HSE06 hybrid DFT predicts that BaAsF in Cmcm has a volume of the unit cell of 291.6 Å³, a number of atoms in the cell of 12 and a volume per atom of 24.30 Å³.
r2SCAN0 predicts that rhombohedral ZnHgS₂ in R3m, rhombohedral has a volume of the unit cell (hexagonal axes) of 538.7 Å³ and a number of atoms in the cell of 24.
mBEEF predicts that ZrAg2Sn in Fm-3m has a volume of the unit cell of 310.8 Å³ and a number of atoms in the cell of 16.
GGA-PBEsol predicts that monoclinic SnZnSe₂ in Pm, monoclinic has a volume of the unit cell of 102.7 Å³, a number of formula units Z of 1 and a volume per atom of 25.68 Å³.
DFT-LDA predicts that rhombohedral Al₂In₃AsSb₄ in R3m, rhombohedral has a volume of the unit cell (hexagonal axes) of 912.2 Å³, a number of formula units Z of 3 and a volume per atom of 30.41 Å³.
r2SCANh gives cubic BiLiCs₂Cl₆ in Fm-3m, cubic a volume of the unit cell of 1181 Å³ and a number of atoms in the cell of 40.
r2SCAN+rVV10 predicts that monoclinic MoCu₂O₆ in C2/m, monoclinic has a volume of the unit cell (36 atoms) of 451.1 Å³.
GGA-PBEsol predicts that Sr2PdLiAs2 in Amm2 has a volume of the unit cell of 276.0 Å³ and a number of formula units Z of 2.
r2SCAN meta-GGA predicts that orthorhombic Al₃IrV₁₂ in Pmmm, orthorhombic has a volume of the unit cell (Z = 1) of 217.3 Å³.
GGA-PBEsol gives beta-Mg₂Si a volume of the unit cell of 253.1 Å³ and a number of formula units Z of 4.
r2SCAN+U predicts that monoclinic Cu₇Ba₅K₇O₁₂ in Cm, monoclinic has a volume of the unit cell of 1216 Å³ and a number of formula units Z of 2.
r2SCAN meta-GGA predicts that rhombohedral AlCo₄Ge₃ in R3, rhombohedral has a volume of the unit cell (hexagonal axes, Z = 3) of 291.4 Å³ and a volume per atom of 12.14 Å³.
r2SCAN meta-GGA gives tetragonal BeF₂ in I-42d, tetragonal a volume of the unit cell of 150.0 Å³ and a number of atoms in the cell of 12.
optB86b-vdW predicts that hexagonal HfTe₂ in P6₃mc, hexagonal has a volume of the unit cell (6 atoms) of 182.4 Å³.
PBE+D3(BJ) gives trigonal Bi₂S in P-3m1, trigonal a volume of the unit cell (12 atoms) of 341.3 Å³.
GGA-PBE predicts that tetragonal GeSb in P4/mmm, tetragonal has a volume of the unit cell of 50.71 Å³ and a number of atoms in the cell of 2.